L11 NiCu by LDA => volume of the unit cell (hexagonal axes, 6 atoms) 62.50 Å³
triclinic Na4NpO4(OH)3·2H2O (P-1) by r2SCAN => volume of the unit cell 460.3 Å³, number of atoms in the cell 42, volume per atom 10.96 Å³